At the r²SCAN level, CrRu5Ir6 [Cmmm, orthorhombic] shows a N(E_F) with SOC of 0.90 per eV per atom and a cohesive energy with SOC of 6.10 eV per atom.